Formula; Symmetry; Theory; Remark; Result
TlBaO2Br; Cmcm, No. 63; DFT-r2SCAN; -; "energy above the convex hull 80 meV atom⁻¹; crystal binding energy relative to isolated atoms 3.94 eV per atom; volumetric mass density 6.80 g/cc; formation energy E_f calculated with spin–orbit coupling (SOC) -1.708 eV per atom"
Cu2RhTeO6; P-1, No. 2; DFT-r2SCAN; -; "energy above the convex hull 109 meV atom⁻¹; crystal binding energy relative to isolated atoms 4.06 eV per atom; volumetric mass density 6.13 g/cc; formation energy E_f calculated with spin–orbit coupling (SOC) -0.800 eV per atom"
BaY2Mo4O16; C2/c; DFT-r2SCAN; -; "energy above the convex hull 0.0 meV atom⁻¹; crystal binding energy relative to isolated atoms 6.15 eV per atom; volumetric mass density 4.98 g/cc"
Li2Sc2Pd2PbSn; P-4m2; DFT-r2SCAN; -; "energy above the convex hull 0.0 meV atom⁻¹; crystal binding energy relative to isolated atoms 3.94 eV per atom; volumetric mass density 7.62 g/cc; formation energy E_f calculated with spin–orbit coupling (SOC) -0.748 eV per atom"
Cs2KP; P6_3/mmc, No. 194; r2SCAN+rVV10; -; "energy above the convex hull 0.0 meV atom⁻¹; crystal binding energy relative to isolated atoms 1.87 eV per atom; volumetric mass density 3.44 g/cc"
SrSmCuTe3; Cmcm, No. 63; r2SCAN+rVV10; 4f levels left out; "energy above the convex hull 0.0 meV atom⁻¹; volumetric mass density 6.30 g/cc; formation energy E_f calculated with spin–orbit coupling (SOC) -1.409 eV per atom"
C10H7NS; P-1; r2SCAN+rVV10; -; "energy above the convex hull 214 meV atom⁻¹; crystal binding energy relative to isolated atoms 5.28 eV per atom; volumetric mass density 1.41 g/cc"
PbZn2Br6; C2/c, No. 15; r2SCAN+rVV10; -; "energy above the convex hull 34 meV atom⁻¹; crystal binding energy relative to isolated atoms 2.70 eV per atom; volumetric mass density 4.83 g/cc; formation energy E_f calculated with spin–orbit coupling (SOC) -0.959 eV per atom"